First-principles data

Task: estimate the r²SCAN+rVV10 result for the (100) surface of Zn4GaAl5Se12 (P1).
Answer: specific surface energy 0.58 J m-2